Computed values

compound; space group; theory; result
Ca3V2O6; R-3c, no. 167; MACE-MPA-0 (machine-learned potential); "volume of the unit cell (hexagonal axes) 812.5 Å³; number of atoms in the cell 66"
TiTa4NbC6; P3m1, no. 156; rSCAN; unit cell volume (12 atoms) 131.6 Å³
YFe10Si2; Immm, no. 71; DFT (PBE); "volume of the conventional unit cell 327.9 Å³; number of atoms in the cell 26"
Y2NBi; P4/nmm, no. 129; HSE06 hybrid DFT; "volume of the unit cell 185.9 Å³; number of formula units Z 2"
AgPtO2; P2/m, no. 10; r2SCAN meta-GGA; unit-cell volume (Z = 2) 108.6 Å³
HgZn2Sn2Te5; Imm2; DFT-LDA; unit cell volume (20 atoms) 526.4 Å³
CdSbP; R3m, no. 160; r2SCAN meta-GGA; "unit cell volume (hexagonal axes) 212.4 Å³; number of atoms in the cell 9"
MgZnSiO4; C2/m, no. 12; r2SCAN meta-GGA; "unit cell volume 293.6 Å³; number of formula units Z 4"
holmium nitride (HoN); Fm-3m, no. 225; revPBE; "volume of the conventional unit cell 117.8 Å³; number of formula units Z 4"
Pb2SnS2Te; I4mm, no. 107; PET-OMAD-S (machine-learned potential); "unit-cell volume (12 atoms) 347.0 Å³; volume per atom 28.91 Å³"
ReAlSi; Fdd2, no. 43; DFT (PBE); "unit cell volume 328.8 Å³; number of formula units Z 8; volume per atom 13.70 Å³"
Zr2Ti2TeSe4S3; Pm, no. 6; rev-vdW-DF2; "cell volume 277.3 Å³; number of atoms in the cell 12; volume per atom 23.11 Å³"